Simulation summary

r²SCAN with HSE06 band edges gives an interstitial H atom ($\mathrm{H_{i}}$) in monoclinic V$_{2}$O$_{5}$ (Cc) (in the growth that favours it most) (remark: further charges may be stable) a defect formation enthalpy with the Fermi energy at midgap of -0.89 eV. HSE06 gives Ca4BiNTe (Cmcm) a computed minimum direct band gap of 1.70 eV, a computed energy gap including spin-orbit interaction of 0.87 eV and a computed spin-orbit-corrected direct band-gap energy of 1.36 eV.